* CoB2 (space group P6_3/mmc, No. 194): PET-MAD-S 1.6 (machine-learned potential) lowest q = 0 optical phonon frequency ν_opt (minus sign if imaginary) 242.4 1/cm
* SrPt2Zn3 (space group P6/mmm, No. 191), strained +1.12% in shear between [11-20] and [1-100]: PET-MAD-S 1.6 (machine-learned potential) lowest q = 0 optical phonon frequency ν_opt (minus sign if imaginary) 87.43 1/cm
* CaZn3In (space group I4mm): r2SCAN meta-GGA lowest q = 0 optical phonon frequency ν_opt (minus sign if imaginary) 53.82 1/cm
* thortveitite (Sc2Si2O7) (space group C2/m), +3% biaxial strain in the (100) plane, other dimensions held: r2SCAN meta-GGA lowest q = 0 optical phonon frequency ν_opt (minus sign if imaginary) 146.4 1/cm, average electronic part of the relative permittivity 3.342, orientationally averaged refractive index in the long-wavelength limit 1.828; vs experimental value: unstrained Sc2Si2O7 (C2/m): refractive index 1.754 (at 589 nm, least principal value)
* ZrAuMg4 (space group P6/mmm, No. 191): GGA-PBEsol lowest q = 0 optical phonon frequency ν_opt (minus sign if imaginary) -93.69 1/cm
* Co4Si (space group I4/m, No. 87), -1.5% strain applied along the [001] axis: r2SCAN meta-GGA lowest q = 0 optical phonon frequency ν_opt (minus sign if imaginary) 181.6 1/cm
* NbS2 (space group R-3m), at 1 GPa: HSE06+D3(BJ) lowest q = 0 optical phonon frequency ν_opt (minus sign if imaginary) 241.1 1/cm
* KNi2Te2 (space group I4/mmm, No. 139): GGA-PBEsol lowest q = 0 optical phonon frequency ν_opt (minus sign if imaginary) 35.97 1/cm
* Ni3Sb2 (space group Ibam, No. 72): MACE-MPA-0 (machine-learned potential) lowest q = 0 optical phonon frequency ν_opt (minus sign if imaginary) 48.65 1/cm
* double perovskite Ba2ZnWO6, (110)-plane biaxial strain: +3.6%: HSE06 hybrid DFT (remark: doubtful: two programs disagree under PBEsol) lowest q = 0 optical phonon frequency ν_opt (minus sign if imaginary) -46.62 1/cm
* Zn2HfO4 (space group Cmmm, No. 65): MACE-MPA-0 (machine-learned potential) lowest q = 0 optical phonon frequency ν_opt (minus sign if imaginary) 72.32 1/cm
* SrHgIn2Ge (space group I4mm, No. 107), (110)-plane biaxial strain: -2.4%: PET-MAD-S 1.6 (machine-learned potential) lowest q = 0 optical phonon frequency ν_opt (minus sign if imaginary) 30.62 1/cm